First-principles data

With r²SCAN, we obtain for TbCuB5O10 (Ibam) a m_h* along b of 4.2 mₑ, a hole effective mass along [100] of 12 mₑ and a hole mass parallel to the c-axis of 18 mₑ.
Calculations on electron transport in NaH (Fm-3m) with r2SCAN+SOC yield a maximum PF/τ at 300 K of 17 ×10¹⁰ W/(m K² s), a maximum PF/τ at 600 K of 46 ×10¹⁰ W/(m K² s) and a maximum PF/τ at 900 K of 84 ×10¹⁰ W/(m K² s).
Calculations on Cs2Yb6Au2SnSb3 (P4mm) with r2SCAN+rVV10 (remark: the magnetic order is undecided) yield a maximum on-site magnetic moment of 0.14 Bohr magnetons, a magnetization of 0.01 T and a Fermi-level spin polarization magnitude of 56 %.
Calculations on NbV2Mn3 (P4/mmm) with r²SCAN yield an avg. spin mag. moment per V (own + induced) of 2.29 Bohr magnetons.
Calculations on Mg5InSn6 (Immm) with r²SCAN yield a resistivity × MFP, worst axis of 15.3 ×10⁻¹⁶ Ω m².
Calculations on Y2IrAl (P21/m) with r²SCAN yield an unscreened Drude plasma energy of 3.11 eV, a smallest principal Drude plasma energy ħω_p of 2.49 eV, a lowest plasmon energy ħω_pl of 13.99 eV, a localised surface plasmon Q factor (−ε_1/ε_2) for 633 nm light of 0.56, a solar absorptance at zero transmittance of 41 % and a visible light transmittance of a 10 nm film of 37 %.
With GGA-PBEsol, we obtain for Pd3In (Pm-3m) (+0.75% equibiaxial strain in (111)) a lowest zone-centre optic mode frequency (negative when imaginary) of 122.0 cm⁻¹.
With HSE, we obtain for the (010) surface of β-Sr2SiO4 (P21/c) (ending in half a plane of Sr2O2 over Sr, from the bulk band edges) a surface electron affinity χ of -1.10 eV.
With r2SCAN+SOC, we obtain for CaPdF6 (R-3m) a valence-band spin-splitting energy of 0.00 meV, a k-linear spin-splitting coefficient of the valence band of 0.00 eV Å, a spin-splitting energy ΔE (CB) of 0.00 meV and a coefficient α of the linear-in-k spin splitting in the conduction band of 0.00 eV Å.
Calculations on MgRhOsO6 (P42nm) with r²SCAN yield an average volume per atom of 10.6 A^3/atom.
Calculations on Li2PdGe (F-43m) (wavelength: 633, thickness: 10) with PBEsol, from the optical spectrum yield a free-carrier plasma energy of 7.36 eV.
With r2SCAN+SOC, we obtain for Fe5Ni6Rh (Cmmm) a spin magnetization μ₀M of 1.70 T.
With r2SCAN+rVV10 with independent particles and HSE06's gap, at 589 nm, we obtain for InAlSeS2 (Cmc21) a birefringence at 589 nm (if below the direct band gap) of 0.068 and a refractive index at 589 nm (for photon energies below the direct gap) of 2.62.
With r²SCAN, we obtain for Rh3IrZn (C2/m) a V_zz at the Zn nucleus of 2.85 ×10²¹ V/m², an electric field gradient asymmetry η at the zinc nucleus of 0.35, an absolute value of the nuclear quadrupole coupling constant of zinc of 8.42 MHz and a highest-frequency Zn NQR line of 2.47 MHz.
Calculations on Sn(OH)Cl (C2/m) with r2SCAN+rVV10 yield an average volume per atom of 17.1 A^3/atom.
Calculations on Ba3AlN3 (P21/c) with r²SCAN yield a ΔH_f of -0.89 eV atom⁻¹.